Calculated properties

HSE06 with spin-orbit coupling where it matters, at 300 K run on CsZnInAs2 [Pnma], carriers: electrons finished: electron density-of-states effective mass (HSE06) = 0.07 m0
HSE06 with spin-orbit coupling where it matters, at 300 K run on InNOZn [Pca2₁] finished: electron density-of-states effective mass (HSE06) = 0.14 m0